Simulation summary

SnNa4Sb3 in Pmm2 was studied in r²SCAN+rVV10, where its volume of the conventional unit cell equals 207.9 Å³ and its number of formula units Z equals 1.
Within PET-MAD-S 1.6 (machine-learned potential), WS2O in P6/mmm is found to have a volume of the conventional unit cell (12 atoms) of 267.6 Å³.